Calculated properties

According to GGA-PBEsol, PbPd2Mn (Fm-3m) has a total magnetic moment of 4.16 μB per formula unit.
At the GGA-PBE level, NiCoZrSi2 (I-4m2) (remark: other calculations of this phase find no net moment) shows a total magnetic moment of 0.95 μB per formula unit.
According to LDA (VWN), URuAl5 (P4/mmm) (remark: not the ground state) has a total magnetic moment of 1.60 μB per formula unit.
According to r²SCAN, Ga2Mg3S6 (R-3m) has a total magnetic moment of 0.00 μB per formula unit.
According to r2SCAN+rVV10, Ga3RuMn2 (P4/mmm) (remark: another spin order may be lower) has a total magnetic moment of 7.03 μB per formula unit.
According to SCAN, Cr2O3 (R-3c) has a total magnetic moment of 0.00 μB per formula unit.
At the r2SCAN+rVV10 level, NdTlTe2 (R-3m) (remark: 4f moments left out) shows a total magnetic moment of 0.00 μB per formula unit.
According to r2SCAN+rVV10, Tl3K6Cl14 (P3) has a total magnetic moment of 0.00 μB per formula unit.